Simulation summary

According to DFT (r2SCAN), SnPtPdSc (F-43m, cubic) has an interband contribution to ε2 at 0.5 eV of 57, an interband contribution to ε2 at 0.75 eV of 32, an interband contribution to ε2 at 1 eV of 15, an interband contribution to ε2 at 1.25 eV of 17, an interband contribution to ε2 at 1.5 eV of 25 and an interband contribution to ε2 at 2 eV of 11. At the DFT (r2SCAN) level, neptunium diboride (P6/mmm, hexagonal) shows an interband contribution to ε2 at 3 eV of 15 and an interband contribution to ε2 at 5 eV of 8.3. According to DFT (r2SCAN), Pd6Pt5In (Cmmm) has an interband contribution to ε2 at 0.5 eV of 133, an interband contribution to ε2 at 0.75 eV of 77, an interband contribution to ε2 at 1 eV of 54, an interband contribution to ε2 at 1.25 eV of 39, an interband contribution to ε2 at 1.5 eV of 30 and an interband contribution to ε2 at 2 eV of 18. According to DFT (r2SCAN), TiZr5 (Amm2, orthorhombic) has an interband contribution to ε2 at 0.5 eV of 48, an interband contribution to ε2 at 0.75 eV of 61, an interband contribution to ε2 at 1 eV of 48, an interband contribution to ε2 at 1.25 eV of 42, an interband contribution to ε2 at 1.5 eV of 37 and an interband contribution to ε2 at 2 eV of 29. According to DFT (r2SCAN), NbTaLaGe2 (I-4m2, tetragonal) has an interband contribution to ε2 at 0.5 eV of 25, an interband contribution to ε2 at 0.75 eV of 21, an interband contribution to ε2 at 1 eV of 16, an interband contribution to ε2 at 1.25 eV of 20, an interband contribution to ε2 at 1.5 eV of 24 and an interband contribution to ε2 at 2 eV of 23. According to DFT (r2SCAN), PdNi2S4 (Fd-3m, cubic) has an interband contribution to ε2 at 0.5 eV of 50, an interband contribution to ε2 at 0.75 eV of 37, an interband contribution to ε2 at 1 eV of 37, an interband contribution to ε2 at 1.25 eV of 31, an interband contribution to ε2 at 1.5 eV of 28 and an interband contribution to ε2 at 2 eV of 18. According to DFT (r2SCAN), Ga4Cu2Pd3 (C2/m, monoclinic) has an interband contribution to ε2 at 3 eV of 11 and an interband contribution to ε2 at 5 eV of 7.6. According to DFT (r2SCAN), Ti6CN3 (P21/m, monoclinic) has an interband contribution to ε2 at 3 eV of 14 and an interband contribution to ε2 at 5 eV of 9.0. At the DFT (r2SCAN) level, Ga4Pt2PdBa (R-3m, rhombohedral) shows an interband contribution to ε2 at 3 eV of 7.4 and an interband contribution to ε2 at 5 eV of 6.5. At the DFT (r2SCAN) level, AuNi4La2Si3 (P-4m2, tetragonal) shows an interband contribution to ε2 at 0.5 eV of 70, an interband contribution to ε2 at 0.75 eV of 37, an interband contribution to ε2 at 1 eV of 28, an interband contribution to ε2 at 1.25 eV of 17, an interband contribution to ε2 at 1.5 eV of 16 and an interband contribution to ε2 at 2 eV of 19. According to DFT (r2SCAN), Sc4AsS3 (Cmmm, orthorhombic) has an interband contribution to ε2 at 0.5 eV of 16, an interband contribution to ε2 at 0.75 eV of 4.5, an interband contribution to ε2 at 1 eV of 2.4, an interband contribution to ε2 at 1.25 eV of 1.9, an interband contribution to ε2 at 1.5 eV of 1.8 and an interband contribution to ε2 at 2 eV of 2.2. At the DFT (r2SCAN) level, AlAg2Li2 (C2/m, monoclinic) shows an interband contribution to ε2 at 3 eV of 1.7 and an interband contribution to ε2 at 5 eV of 4.6.